{"formula": "NaScO2(0001)/K2S(111) interface", "xc": "r2SCAN+rVV10 with HSE06 band edges", "valence offset (film less substrate) [eV]": -0.38, "conduction offset (film less substrate) [eV]": 2.05}
{"formula": "RhPdIn2", "sg": "P4/mmm", "xc": "r2SCAN meta-GGA", "volume [Å³/atom]": 16.9}
{"formula": "C13H12ClN3O3S", "sg": "P-1, No. 2", "xc": "r2SCAN+rVV10", "volume [Å³/atom]": 10.0}
{"formula": "NbF3", "sg": "Cmmm, No. 65", "xc": "r2SCAN meta-GGA", "formation energy [eV/atom]": -3.05}
{"formula": "NaTiSnCl6", "sg": "C2/c", "xc": "HSE06 hybrid DFT", "sizes of the largest moments within atomic spheres (Ti) [μB]": 0.83}
{"formula": "Nb3Rh contact on InP(100)", "xc": "r2SCAN meta-GGA", "interface energy [J/m²]": -0.16}
{"formula": "Ba2MnP2O8", "sg": "C2/m, No. 12", "case": "biaxial ε_∥ = +1.6%, (001) plane", "xc": "GAM", "largest spin moment on one atom [μB]": 4.548}
{"formula": "Rb2Zn2AsP", "sg": "P-6m2, No. 187", "xc": "r2SCAN+rVV10", "quadrupole coupling size (As) [MHz]": 27.3, "highest NQR line (As) [MHz]": 13.7, "field gradient Vzz (P) [×10²¹ V/m²]": -2.92, "field gradient's asymmetry (P)": 0.00}
{"formula": "NiGe(101) covered by Co2MnSi(111)", "xc": "r2SCAN+rVV10", "work of separation [J/m²]": 4.21, "shortest distance across [Å]": 2.22}
{"formula": "Na8Mn4O11", "sg": "P1", "xc": "r2SCAN+U", "mean Bader charge (Na) [e]": 0.85, "mean Bader charge (Mn) [e]": 1.82, "mean Bader charge (O) [e]": -1.28}
{"formula": "Cu(111) coating on TiO2(101) (anatase structure)", "xc": "r2SCAN+rVV10 with HSE06 band edges", "electron barrier [eV]": 0.21}
{"formula": "PdCrO4", "sg": "I41md", "xc": "r2SCAN meta-GGA", "net magnetic moment [μB/atom]": 0.33}